First-principles data

Crystal & Space group & System & Functional & Cleaving energy [J/m²] \\
\hline
Sn$_{3}$MgO$_{4}$ & Amm2 & sheet, number of layers: 1 & MACE-MPA-0+D3(BJ) (machine-learned potential) & 0.56 \\
SnSSe & P3m1 & sheet, number of layers: 5 & optB88-vdW & 0.37 \\
GaInSe$_{2}$ & P6$_{3}$mc & sheet, number of layers: 3 & SevenNet-l3i5+D3(BJ) (machine-learned potential) & 0.30 \\
WMoS2Te2 & Cm & sheet, 1 layer & PET-OMat-S+D3(BJ) (machine-learned potential) & 0.52 \\